Calculated properties

At the r2SCAN+D3(BJ)-ATM+SOC level, the (110) surface of MgRu2Al3 [P4/mmm] (8.7 Å film) shows a near-Fermi-level density of states (DOS, window half-width ≈ 0.2 eV) of 0.461 states/eV per atom. At the vdW-DF3-opt2 level, Zr4CN3 [Cmmm, orthorhombic] shows a near-Fermi-level density of states (DOS, window half-width ≈ 0.2 eV) of 0.302 states/eV per atom. According to hybrid DFT (HSE06), VP4 [C2/c, monoclinic] has a near-Fermi-level density of states (DOS, window half-width ≈ 0.2 eV) of 0.286 states/eV per atom. At the PBEsol+SOC level, Pu4BiSb3 [Pm-3m] shows a near-Fermi-level density of states (DOS, window half-width ≈ 0.2 eV) of 3.704 states/eV per atom, a maximum site-projected spin moment of 4.637 μB and a highest atom-resolved orbital moment mL in absolute value of 2.944 μB. According to DFT-PBEsol, La2SbSe [P4/mmm, tetragonal] has a near-Fermi-level density of states (DOS, window half-width ≈ 0.2 eV) of 0.441 states/eV per atom, an average band velocity magnitude at EF of 5.958 10⁵ m/s, a GH of 35.06 GPa, an E_VRH of 89.27 GPa, an elastic constant C11 of 109.2 GPa and an elastic constant C12 of 70.01 GPa. At the HISS level, ScNb2Al [P4/mmm, tetragonal] (remark: doubtful: the average over energy may be far from the value at the Fermi level itself, and can even change the other way) shows a near-Fermi-level density of states (DOS, window half-width ≈ 0.2 eV) of 0.483 states/eV per atom. At the hybrid DFT (HSE06) level, LaAg2GeSi [I4mm, tetragonal] (-1.2% (001) biaxial strain) shows a near-Fermi-level density of states (DOS, window half-width ≈ 0.2 eV) of 0.186 states/eV per atom, a strain-induced change in total energy of 3.026 meV/atom and an average of the two in-plane principal stresses (tension taken as positive) of -2.065 GPa. At the DFT (LDA) level, MgTaNi2 [Fm-3m, cubic] shows a near-Fermi-level density of states (DOS, window half-width ≈ 0.2 eV) of 0.845 states/eV per atom, an average band velocity magnitude at EF of 3.201 10⁵ m/s, a GH of 68.98 GPa, an E_VRH of 184.1 GPa, an elastic constant C11 of 247.5 GPa and an elastic constant C12 of 154.6 GPa.